1. eta-Mn3N2 (I4/mmm), -0.8% uniaxial strain along [001]: hybrid DFT (HSE06) net magnetic moment 0.00 μB per atom
2. orthorhombic Sc<sub>3</sub>Mg<sub>5</sub> (Cmmm, #65): DFT (r2SCAN) net magnetic moment 0.02 μB per atom